compound	symmetry	functional	remark	E_form [eV per atom]	lab value
VRh4Pt	#65	DFT (r2SCAN)	-	-0.33	-
FeSi2	Cmce	BEEF-vdW	-	-0.37	formation enthalpy -81.2 kJ/mol (298 K)
TiNbW2C3	#8	PET-OMat-S (machine-learned potential)	-	-0.42	-
OsInOCl4	#12	DFT (r2SCAN)	doubtful: it includes the strain energy of another functional's geometry	-0.91	-
ordered MoTe1.5Se0.5	#187	r2SCAN+rVV10	-	-0.40	-
BaSrSn2Se4	P2/m	optB88-vdW	-	-1.42	-
Mo3Cu	#10	DFT (PBEsol)	-	0.22	-
CaYbAg2Bi2	P3m1	r2SCAN+rVV10	-	-0.63	-